Computed values

CsHgMoCl<sub>6</sub> (space group P312) by r2SCAN+U+rVV10 => conduction-band effective mass 1.70 mₑ
CdInSnCl5 (space group C2/c) by r2SCAN+rVV10 => calculated minimum direct band gap with spin-orbit coupling 3.04 eV
YVSb<sub>3</sub> (space group Pbcm) by DFT-r2SCAN => maximum spin moment within an atomic sphere 2.02 Bohr magnetons, mean spin splitting ⟨ΔE<sub>s</sub>⟩ of the filled bands (topmost 1 eV) 0.060 eV, mean spin-splitting energy over the first 1 eV of the unoccupied bands 0.086 eV, maximum current spin polarization 9 %, energy of the lowest competing magnetic order relative to the lowest altermagnetic order 1.7 meV per magnetic atom
Mo<sub>4</sub>NH<sub>2</sub> (space group Pbam) by DFT-r2SCAN => modulus of elasticity in shear 148 GPa, E-modulus 379 GPa
Fe3Ni3Ga2 (space group Pmmm) by DFT-r2SCAN => n(Ga 4p) per atom summed over filled states 2.7, Ga 4p-band center vs. E<sub>F</sub> (occupied states) -4.26 eV
CrVO4-type InVO<sub>4</sub> by DFT-r2SCAN => slope of the CB edge energy vs. temperature at T = 300 K in a fixed cell -0.32 meV/K, zero-point renormalization of the conduction band minimum at fixed lattice parameters -251 meV, CB edge energy shift ΔE<sub>c</sub> at 300 K excluding lattice expansion -307 meV
PdPt3Se8 (space group R-3m) by DFT-HSE06 => calculated direct gap E<sub>g</sub>^dir 0.73 eV, bandgap calculated with spin–orbit coupling (SOC) 0.07 eV, calculated minimum direct band gap with spin-orbit coupling 0.66 eV
Mg<sub>2</sub>Cu<sub>7</sub>Al<sub>12</sub> (space group P-6) by DFT-r2SCAN => average volume of magnesium atoms by Bader partitioning 6.3 Å^3, average volume of copper atoms by Bader partitioning 24.8 Å^3, average volume of aluminum atoms by Bader partitioning 10.5 Å^3
α-SnSe (space group Pnma) by r2SCAN+rVV10 => magnetic moment per atom 0.00 μB per atom
YbNiCu<sub>4</sub> (space group F-43m) by DFT-r2SCAN => interband ε<sub>2</sub> at 0.5 eV 119, interband ε<sub>2</sub> at 0.75 eV 49, interband ε<sub>2</sub> at 1 eV 33, interband ε<sub>2</sub> at 1.25 eV 49, interband ε<sub>2</sub> at 1.5 eV 30, interband ε<sub>2</sub> at 2 eV 24
CdHgZn<sub>6</sub>Te<sub>8</sub> (space group Cm) by DFT-PBEsol => volume 29.5 Å^3/atom
CeScI<sub>6</sub> (space group P-31m) by r2SCAN+rVV10 => density-of-states mass of conduction electrons 4.7 mₑ, N<sub>c</sub> at 300 K 2.5e+20 cm⁻³, separation between the lowest conduction band and the next one of the same spin 0.19 eV, separation between E<sub>c</sub>↑ and E<sub>c</sub>↓ 0.11 eV, m*<sub>DOS</sub>,h 16 mₑ, 300 K effective density of valence-band states N<sub>V</sub> 1.6e+21 cm⁻³
CuNbO<sub>3</sub> (space group C2/m), +3% biaxial strain in the (100) plane by DFT-r2SCAN => softest optical mode frequency at q = 0 (negative if unstable) 39.88 cm⁻¹
Y<sub>2</sub>NiRhGa<sub>4</sub> (space group Amm2) by DFT-r2SCAN => colour parameter L* 78, CIELAB red-green coordinate a* 3, b* coordinate in CIELAB colour space 7, C* 8
Pr<sub>3</sub>Si<sub>2</sub>O<sub>8</sub>Cl (space group C2/c), at 300 K by DFT-r2SCAN => median heat-carrier MFP 20 nm, median phonon group velocity (heat-carrying modes) 2.7 km s⁻¹, κ-weighted median phonon relaxation time 5.2 ps
Ba<sub>2</sub>SrMoO<sub>6</sub> (space group P2<sub>1</sub>/c) by DFT-r2SCAN => effective mass of holes at 14° to the c-axis 3.2 mₑ, m<sub>h</sub> at 14° to the (100) plane normal 9.1 mₑ, b-axis hole effective mass 9.4 mₑ
Ca2Al(SO4)2ClF2·4H2O (space group I4/m), (100) surface, ending in O over O2H2, from the bulk band edges by DFT-HSE06 => CBM depth below vacuum 1.29 eV
Ga<sub>5</sub>Al<sub>3</sub>Sb<sub>7</sub>As (space group Pm) by DFT-r2SCAN => orientationally averaged effective hole mass (harmonic average) 0.131 mₑ, frequency of the highest optical mode at Γ in the computed cell 335.9 cm⁻¹, Ga<sub>5</sub>Al<sub>3</sub>Sb<sub>8</sub>–Ga<sub>5</sub>Al<sub>3</sub>As<sub>8</sub> mixing energy (Amm2 endmembers as reference) 19.26 meV/atom
Bi3ScO6 (space group R-3) by DFT-r2SCAN => magnetic moment per atom 0.00 μB per atom
Zr<sub>4</sub>C<sub>2</sub>PSe (space group P-6m2) by DFT-HSE06 => C<sub>33</sub> 352.1 GPa, C<sub>44</sub> 148.0 GPa, polycrystalline Poisson's ratio ν (Hill average) 0.210, polycrystalline longitudinal sound velocity 7.256 km s⁻¹, isotropic aggregate V<sub>S</sub> 4.395 km s⁻¹, θ<sub>D</sub> from the mean sound velocity 575.0 K
Na<sub>3</sub>ScNp<sub>2</sub>Se<sub>6</sub> (space group C2/m) by r2SCAN+rVV10 => Sc atomic magnetic moment μ(Sc) 0.06 Bohr magnetons, Np atomic magnetic moment μ(Np) 3.69 Bohr magnetons
FeGa2Te4 (space group P-42m), -3.6% uniaxial strain along [001] by PET-OMat-S (machine-learned potential) (remark: not the ground state) => volume 30.8 Å^3/atom
Li<sub>2</sub>CdGe (space group Fm-3m) by DFT-r2SCAN => unscreened Drude ħω_p 6.43 eV, first (lowest) plasmon energy 11.47 eV, solar absorptance of an opaque sample 33 %, daylight transmission at 10 nm thickness 8 %, mean imaginary dielectric constant ε₂ due to interband transitions at wavelengths of 800 to 2500 nm 7.7
PdSnSe3 (space group C2/m) by DD-RSH-CAM => calculated minimum direct band gap 1.811 eV